Calculated properties

Task: estimate the DFT-r2SCAN result for monoclinic La2Cu3Zn2 in C2/m, monoclinic.
Answer: energy above the hull (EAH) 55 meV atom⁻¹, cohesive energy per atom 3.43 eV per atom, N(EF) 0.70 per eV per atom, unrenormalized Sommerfeld coefficient γ0 11.48 mJ/(mol K²) and calculated density 6.86 g/cm³

Task: estimate the PBEsol+DMFT result for hexagonal TiW2N3 in P6_3mc, hexagonal (on the lattice of TiNb2N3).
Answer: Sommerfeld constant 8.052 mJ/(mol K²)